Calculated properties

crystal & symmetry & theory & phonon contribution to the entropy (T = 50 K) [J/(mol K)] & phonon contribution to the entropy (T = 100 K) [J/(mol K)] & phonon contribution to the entropy (T = 200 K) [J/(mol K)] & phonon contribution to the entropy (T = 298 K) [J/(mol K)] & phonon contribution to the entropy (T = 600 K) [J/(mol K)] & phonon contribution to the entropy (T = 1000 K) [J/(mol K)] & measured \\
\hline
Li$_3$Ba$_2$NbN$_4$ & C2/c & DFT (r2SCAN) & 26 & 74 & 163 & 236 & 388 & 510 & - \\
EuIr$_2$P$_2$ & P3$_2$21 & DFT (r2SCAN) & 18.5 & 55.0 & 113.5 & 155.5 & 237.5 & 300.0 & - \\
β-BaV$_2$(P$_2$O$_7$)$_2$ & - & r2SCAN+U & 25 & 86 & 218 & 338 & 615 & 857 & - \\
LiInRh4O8 & F-43m & DFT (r2SCAN) & 11 & 46 & 140 & 230 & 437 & 606 & - \\
Ag$_3$Hf$_2$F$_{14}$ & P$\bar{1}$ & DFT (r2SCAN) & 66 & 186 & 390 & 543 & 847 & 1083 & - \\
perovskite DyCoO$_3$ & - & r2SCAN+U & 5.0 & 19.5 & 55.0 & 88.0 & 162.0 & 222.5 & - \\
U2O(PO4)2 & Cmce & r2SCAN+U & 25 & 82 & 185 & 266 & 447 & 599 & - \\
IrF3 & Fd-3m & DFT (r2SCAN) & 10.0 & 28.4 & 63.6 & 92.4 & 153.6 & 202.4 & - \\
NiZr6Cl15 & Im-3m & DFT (r2SCAN) & 79 & 246 & 530 & 726 & 1096 & 1373 & - \\
Cu$_6$ZrWS$_8$ & F$\bar{4}$3m & DFT (r2SCAN) & 59 & 170 & 360 & 498 & 762 & 963 & - \\
trirutile Ta$_2$VO$_6$ & - & r2SCAN+U & 11.7 & 41.4 & 109.8 & 170.1 & 304.2 & 413.1 & - \\
BaSn(OH)6 & P21/c & DFT (r2SCAN) & 22 & 64 & 150 & 221 & 385 & 526 & - \\
Al$_2$Te$_5$ & C2/m & r2SCAN+rVV10 & 55.3 & 125.3 & 222.6 & 287.0 & 405.3 & 493.5 & - \\
Ca2MnInO5 & P21 & r2SCAN+U & 11.7 & 45.0 & 122.4 & 189.0 & 328.5 & 439.2 & - \\
Ba3Sc2O6 & I4/mmm & DFT (r2SCAN) & 25 & 86 & 198 & 285 & 460 & 595 & - \\
Ba$_2$Cu$_2$ZrS$_5$ & C2/m & DFT (r2SCAN) & 43 & 123 & 253 & 343 & 511 & 637 & - \\
SrRh2As2 & I4/mmm & DFT (r2SCAN) & 24.0 & 68.5 & 138.5 & 184.5 & 269.5 & 332.5 & - \\
KBaPO$_4$ & Pnma & DFT (r2SCAN) & 17.5 & 56.7 & 120.4 & 168.0 & 268.1 & 351.4 & - \\
LaCu & Pnma & DFT (r2SCAN) & 16.6 & 41.2 & 72.6 & 92.0 & 126.4 & 151.8 & - \\
C$_4$H$_4$MnN$_8$O$_2$ & P2$_1$/c & r2SCAN+rVV10 & 28 & 84 & 182 & 264 & 464 & 652 & - \\
CrWO$_4$ & Cmmm & r2SCAN+U & 3.6 & 18.0 & 57.6 & 95.4 & 182.4 & 254.4 & - \\
CsSr(N3)3 & C2/c & DFT (r2SCAN) & 37 & 103 & 206 & 277 & 425 & 547 & - \\
La2YInO6 & P21/c & DFT (r2SCAN) & 20 & 69 & 166 & 244 & 402 & 525 & - \\
AuAlSe$_2$ & P4$_2$/m & r2SCAN+rVV10 & 34.0 & 69.6 & 121.6 & 157.2 & 224.0 & 274.4 & - \\
CsTmS2 & R-3m & r2SCAN+rVV10 & 22.4 & 57.6 & 111.6 & 148.4 & 216.0 & 266.4 & - \\
La$_2$FeCrO$_6$ & P2$_1$/c & r2SCAN+U & 13 & 51 & 137 & 210 & 364 & 486 & - \\
TlBiSe$_2$ & R$\bar{3}$m & r2SCAN+rVV10 & 46.8 & 99.2 & 163.2 & 202.0 & 271.2 & 322.0 & - \\
TlSCN & Pbcm & DFT (r2SCAN) & 39.6 & 76.4 & 122.0 & 152.4 & 211.2 & 258.0 & standard entropy 163 J/(mol K) (298 K) \\
PdSiSe$_3$ & C2/m & r2SCAN+rVV10 & 23.0 & 60.5 & 122.0 & 165.5 & 248.0 & 310.5 & - \\
C$_6$H$_4$Cl$_2$N$_2$NiO & P2/c & r2SCAN+rVV10 & 19 & 61 & 141 & 206 & 371 & 528 & - \\
ZrIn2 & I41/amd & DFT (r2SCAN) & 14.4 & 45.3 & 90.0 & 118.2 & 169.8 & 207.6 & - \\
chalcopyrite AgInSe2 & I-42d & r2SCAN+rVV10 & 39.6 & 81.6 & 140.0 & 177.6 & 246.0 & 296.8 & - \\